Calculated properties

Task: estimate the DFT (r2SCAN) result for a neutral nitrogen vacancy defect (VN) in baddeleyite-type tantalum oxynitride (nitrogen chemical potential at its upper limit).
Answer: formation energy 3.0 eV

Q: What does DFT (r2SCAN) give for a neutral cesium self-interstitial (Cs_i) in CsMnVCl6 [P312] (27-atom simulation cell, with respect to the elemental phases) (remark: doubtful: the reference from which the result counts may be unsound)?
A: The formation energy is -3.1 eV.

Q: What does DFT (PBEsol) give for a neutral Ru-on-Rh antisite in RuRh2Ga3 [P4/mmm] (24-atom cell, from the pure elements)?
A: The formation energy is 0.8 eV.

Q: What does N12 give for a neutral tantalum vacancy defect (VTa) (site 3 of 7) in Ta13W3 [Amm2] (supercell size: 32 atoms, chemical potential limit: Ta-rich) (remark: doubtful: it includes the strain energy of another functional's geometry)?
A: The formation energy is 3.9 eV.